crystal & space group & system & method & remark & result \\
\hline
orthorhombic LaV2O9I & Pbcm & O interstitial (O_i), in equilibrium with the phases into which the crystal would decompose & r2SCAN with HSE06 band edges & further charges may be stable & formation energy in the +4 charge state with the Fermi level at the valence band maximum -3.09 eV; formation energy in the +3 charge state with the Fermi level at the valence band maximum -1.99 eV; formation energy in the +2 charge state with the Fermi level at the valence band maximum -1.05 eV; formation energy in the +1 charge state with the Fermi level at the valence band maximum 0.04 eV; formation energy in the 0 charge state with the Fermi level at the valence band maximum 1.09 eV; formation energy in the -1 charge state with the Fermi level at the valence band maximum 4.22 eV \\
tetragonal bismuth indium selenide (BiIn2Se4) & P4/nnc & F dopant on a Se site (FSe), in the growth that favours it most & r2SCAN+rVV10 with HSE06 band edges & - & formation energy in the +1 charge state with the Fermi level at the valence band maximum -0.19 eV; formation energy in the -1 charge state with the Fermi level at the valence band maximum 2.71 eV \\
monoclinic silver cadmium indium selenide (AgCdInSe3) & Cm & Y dopant on a Cd site (YCd), in the growth that favours it most & r2SCAN+rVV10 with HSE06 band edges & - & formation energy in the +1 charge state with the Fermi level at the valence band maximum 0.74 eV; formation energy in the 0 charge state with the Fermi level at the valence band maximum 1.47 eV \\
trigonal PdBaTeO6 & P312 & Te interstitial (Te_i), in equilibrium with the phases into which the crystal would decompose & r2SCAN with HSE06 band edges & further charges may be stable & formation energy in the 0 charge state with the Fermi level at the valence band maximum 5.08 eV \\